We ran RPBE on a (110)-oriented Fe9Co7 surface (#221) (slab: large) and found that its adsorption energy of O by RPBE is -0.585 eV. We ran RPBE on a (10-10)-oriented Ti2GeC MAX phase surface and found that its adsorption energy of O by RPBE is -0.791 eV. We ran RPBE on a (111)-oriented L12 Pt3Ag surface (#221) and found that its adsorption energy of O by RPBE is 1.44 eV, its adsorption energy of OOH by RPBE is 4.00 eV and its adsorption energy of O less that of OOH by RPBE is -2.57 eV.